Calculated properties

According to r²SCAN, monoclinic Ba2AcRhO6 in C2/m has an energy of formation of -2.41 eV per atom.
At the r²SCAN level, orthorhombic ScRuSi2 in Pnma shows an energy of formation of -0.79 eV per atom.
According to r²SCAN, Ru6In5P in Immm has an energy of formation of -0.05 eV per atom.
According to r2SCAN+rVV10, RhSeF in P3m1 has an energy of formation of -1.14 eV per atom.
According to r²SCAN, orthorhombic TmPdGa2 in Cmcm has an energy of formation of -0.86 eV per atom.
At the SG4 level, Cd3Be2Se5 in Imm2 shows an energy of formation of -0.56 eV per atom.
At the r²SCAN level, Ce2ThS5 in Pnma shows an energy of formation of -2.40 eV per atom.
According to r²SCAN, orthorhombic Mg8RuPd2 in Immm has an energy of formation of -0.29 eV per atom.
According to r2SCAN+U, orthorhombic Mn2IrO6 in Pnnm has an energy of formation of -1.50 eV per atom.
At the MACE-MPA-0 (machine-learned potential) level, MnPd2Sn in Fm-3m shows an energy of formation of -0.43 eV per atom.
In the lab, GeSe (Pnma) shows a formation enthalpy of -50.3 kJ/mol (298.15 K). At the r2SCAN+rVV10 level, orthorhombic GeSe (germanium(II) selenide) in Cmcm shows an energy of formation of -0.21 eV per atom.
At the r²SCAN level, rhombohedral Lu2TeH4 in R-3m shows an energy of formation of -0.88 eV per atom.
According to r²SCAN, La2Rh3IrGa4 in P-4m2 has an energy of formation of -0.87 eV per atom.
According to r²SCAN, orthorhombic Cs2Pt3Te4 in Fmmm has an energy of formation of -0.76 eV per atom.
At the r²SCAN level, Zr5Ru3 in P4/mmm shows an energy of formation of -0.52 eV per atom.
At the r²SCAN level, Ca3RuCu2 in Pnma shows an energy of formation of -0.04 eV per atom.
According to r2SCAN+U, tetragonal VWO4 in I41md has an energy of formation of -2.31 eV per atom.
At the r²SCAN level, monoclinic BaY2F8 (BYF) in C2/m shows an energy of formation of -4.43 eV per atom.
At the r²SCAN level, orthorhombic CaEr2Fe4Ge4 in Immm shows an energy of formation of -0.47 eV per atom.
At the GGA-PBEsol level, orthorhombic SrScAgSe3 in Cmcm shows an energy of formation of -1.41 eV per atom.
According to GGA-PBEsol, Fe5Al6 in Immm has an energy of formation of -0.29 eV per atom.
According to PET-OMat-S (machine-learned potential), tetragonal RuPt in I41/amd has an energy of formation of 0.01 eV per atom.
According to PET-MAD-S 1.6 (machine-learned potential), Ga5As4Sb in I-4m2 has an energy of formation of -0.39 eV per atom.
According to MS2, orthorhombic VAu2 in Cmcm has an energy of formation of -0.20 eV per atom.
At the GGA-PBEsol level, orthorhombic ordered Hf0.5Zr0.5BiS in Imm2 shows an energy of formation of -0.81 eV per atom.
According to HSE, trigonal RuIrNiAl3 in P3m1 (remark: doubtful: it includes the strain energy of another functional's geometry) has an energy of formation of -0.95 eV per atom.
According to PET-MAD-S 1.6 (machine-learned potential), hexagonal Zr2CTe in P63/mmc has an energy of formation of -1.09 eV per atom.
According to r²SCAN, tetragonal Rb3(SO4)F in I4/mcm has an energy of formation of -2.23 eV per atom.
According to TM, trigonal HfTi2SiC4 in P3m1 has an energy of formation of -0.18 eV per atom.
According to r2SCANh, monoclinic Rb2Mo(O2)4 (rubidium tetraperoxomolybdate(VI)) in P21/c has an energy of formation of -1.14 eV per atom.
Experimentally, CaSn3 (Pm-3m) has a formation enthalpy of -43 kcal/mol (298 K). According to r²SCAN, cubic CaSn3 in Pm-3m has an energy of formation of -0.36 eV per atom.
At the r2SCAN+D3(BJ) level, trigonal ordered ZrSnS2.5Se1.5 in P3m1 shows an energy of formation of -1.13 eV per atom.